Simulation summary

- NbTa3Se10 (Cm, No. 8): DFT (PBEsol) volume of the unit cell 769.6 Å³, number of formula units Z 2
- Pt4SrP6 (C2/m, No. 12): r2SCAN meta-GGA volume of the unit cell (22 atoms) 390.3 Å³, volume per atom 17.74 Å³
- Mn2LaSiN (Cmcm, No. 63): DFT (PBEsol) volume of the unit cell 288.0 Å³, number of formula units Z 4, volume per atom 14.40 Å³
- InRh2Zn (Fm-3m, No. 225): SG4 volume of the unit cell 235.6 Å³, number of atoms in the cell 16
- Zr3Fe2Si3 (Cmcm): r2SCAN meta-GGA volume of the unit cell (32 atoms) 511.7 Å³
- NiFe (R-3m): EAM (force field) volume of the unit cell (hexagonal axes) 67.43 Å³, number of atoms in the cell 6, volume per atom 11.24 Å³
- RbO (Cmce, No. 64): MACE-MPA-0 (machine-learned potential) volume of the unit cell (16 atoms) 375.6 Å³, volume per atom 23.48 Å³
- Tl2Al2TeSe3 (P3m1, No. 156): DFT (PBEsol) volume of the unit cell 194.9 Å³, number of formula units Z 1
- NbV2Si (Ama2): PET-MAD-S 1.6 (machine-learned potential) volume of the unit cell (16 atoms) 224.8 Å³
- α-NaFeO2-type BiKS2: PET-OMAD-S (machine-learned potential) volume of the unit cell (hexagonal axes, 12 atoms) 318.9 Å³
- L12 Zn3Ti (Pm-3m, No. 221): DFT (PBEsol) volume of the unit cell (4 atoms) 57.25 Å³
- Co2Ir (C2/c, No. 15): DFT (PBE) volume of the unit cell (12 atoms) 146.8 Å³